At the r2SCAN level, CaAgSn2 (space group P4/mmm, no. 123) shows an energy of formation of -0.31 eV/atom. At the r2SCAN level, V6Mn7 (space group R-3m, no. 166) shows an energy of formation of 0.06 eV/atom. At the PBEsol level, Hf2CdC (space group Cmcm, no. 63) shows an energy of formation of -0.65 eV/atom. At the r2SCAN level, K2SrZn3F12 (space group R-3m) shows an energy of formation of -2.70 eV/atom.